| formula | space group | theory | result |
|---|---|---|---|
| ScZr2Sn | P4/mmm | r²SCAN | ε2^inter(3 eV) 12; ε2^inter(5 eV) 11 |
| K4Sb3 | Cmcm | r2SCAN+rVV10 | ε2^inter(0.5 eV) 0.70; ε2^inter(0.75 eV) 1.6; ε2^inter(1 eV) 5.9; ε2^inter(1.25 eV) 2.4; ε2^inter(1.5 eV) 0.75; ε2^inter(2 eV) 5.2 |
| Au2Zn3Sn2 | P6_3/mmc | r²SCAN | ε2^inter(3 eV) 13; ε2^inter(5 eV) 3.2 |
| GaSbS | Cmc21 | r2SCAN+rVV10 | ε2^inter(0.5 eV) 4.9; ε2^inter(0.75 eV) 17; ε2^inter(1 eV) 6.3; ε2^inter(1.25 eV) 3.0; ε2^inter(1.5 eV) 2.2; ε2^inter(2 eV) 2.1 |
| Ba2Au6GaGe | Immm | r²SCAN | ε2^inter(0.5 eV) 50; ε2^inter(0.75 eV) 42; ε2^inter(1 eV) 30; ε2^inter(1.25 eV) 17; ε2^inter(1.5 eV) 15; ε2^inter(2 eV) 11 |
| MgGaBi | Pnma | r2SCAN+rVV10 | ε2^inter(0.5 eV) 11; ε2^inter(0.75 eV) 20; ε2^inter(1 eV) 41; ε2^inter(1.25 eV) 72; ε2^inter(1.5 eV) 65; ε2^inter(2 eV) 32 |
| Fe5Pt | Cmmm | r²SCAN | ε2^inter(3 eV) 14; ε2^inter(5 eV) 6.3 |
| Ca2Ni5C3 | P4/mbm | r²SCAN | ε2^inter(3 eV) 7.8; ε2^inter(5 eV) 3.6 |